Formula, Symmetry, Functional, α_a (300 K) [ppm/K], b-axis CTE at 300 K [ppm/K], Linear thermal expansion coefficient along the c axis at 300 K [ppm/K]
columbite CaNb₂O₆, -, DFT-r2SCAN, 5.6, 14.3, 5.7
CrB-type CaSi, Cmcm, DFT-r2SCAN, 14.0, 15.4, 9.3